| crystal | symmetry | case | functional | remark | surface ionization potential (semilocal DFT) [eV] | E_vac − E_CBM (semilocal DFT) [eV] |
|---|---|---|---|---|---|---|
| O9 Si4 Tl2 | P6_3/m, hexagonal | (10-10) face | DFT (r2SCAN) | - | 6.08 | 2.38 |
| niobium dioxide fluoride (NbO2F) | P3_121, trigonal | (10-11) face | r2SCAN+rVV10 | - | 9.08 | 6.04 |
| Bi1 Gd1 Se3 | Pnma, orthorhombic | (101) face, against: GaAs | r2SCAN+rVV10 | - | 5.95 | 4.33 |
| F1 Ga11 H1 N11 | Pmn2_1, orthorhombic | (010) face | r2SCAN+D3 | - | 8.00 | 5.49 |
| Cd2 Hg1 S1 Se2 | Cmc2_1, orthorhombic | (110) face, atoms: as cut | r2SCAN+rVV10 | - | 5.44 | 4.78 |
| Cd1 In4 Li4 S6 Se4 Zn1 | P2_1/m, monoclinic | (001) face | r2SCAN+rVV10 | - | 6.80 | 4.95 |
| Zn3WN4 | Pmn21 | (010) surface, atoms: as cut | r2SCAN+rVV10 | - | 5.13 | 2.16 |
| matlockite-type lead bromofluoride | - | (110) face | r2SCAN+rVV10 | about 0.7 eV less on a face of like energy | 6.62 | 3.65 |
| Ba4 Cs1 K1 O5 | P2/m, monoclinic | (001) face | r2SCAN+rVV10 | - | 1.30 | -0.13 |